## Li5Cr3O7 (P21/m)
DFT (r2SCAN) results
volume of the conventional unit cell: 255.0 Å³
number of atoms in the cell: 30